Computed values

NO₃Zr₆ (R3, no. 146); MACE-MPA-0 (machine-learned potential); conventional cell volume (hexagonal axes): 444.7 Å³; number of formula units Z: 3
Mn₂S₅SiZn (I4/mmm, no. 139); r²SCAN+rVV10; unit cell volume (Z = 4): 705.6 Å³; volume per atom: 19.60 Å³
MnTa₂V₂W (P4mm, no. 99); PBEsol; unit cell volume: 86.96 Å³; number of atoms in the cell: 6
CaF2-type Al₂Pt; PBEsol; cell volume V: 207.0 Å³; number of formula units Z: 4
Hf2S3 (C2/m); WC; cell volume V: 383.7 Å³; number of atoms in the cell: 20
ISbTe (P2₁/m, no. 11); LDA; unit-cell volume (Z = 2): 210.2 Å³
O₃PbRu (Pm3̄m, no. 221); r2SCAN (remark: doubtful); unit cell volume (Z = 1): 62.21 Å³; volume per atom: 12.44 Å³
AgMgSe₄Zn₂ (Ama2, no. 40); r²SCAN+SOC; unit cell volume: 781.5 Å³; number of atoms in the cell: 32
BiCa₂Cs₂Sb (P4mm, no. 99); HSE06; unit-cell volume (Z = 1): 268.6 Å³
Cd₂GaY (Pmma, no. 51); r2SCAN; unit cell volume: 181.8 Å³; number of atoms in the cell: 8; volume per atom: 22.72 Å³
GeH₂NaO (R3̄m, no. 166); r²SCAN+rVV10; volume of the conventional unit cell (hexagonal axes, Z = 6): 411.0 Å³
Al₃Ru₆TaTi₂ (P3̄m1, no. 164); PBEsol; cell volume V (Z = 1): 166.9 Å³
MnFe3B4 (Pm); r2SCAN; conventional cell volume (Z = 1): 66.00 Å³
WMo8 (I4/mmm); PBEsol; volume of the unit cell (Z = 2): 276.7 Å³
HKPd₂ (Fd3̄m, no. 227); MACE-MPA-0 (machine-learned potential); unit cell volume: 567.5 Å³; number of atoms in the cell: 32; volume per atom: 17.73 Å³
ScZrCu4Sn2 (P-6m2); PBE; unit cell volume: 137.9 Å³; number of formula units Z: 1; volume per atom: 17.24 Å³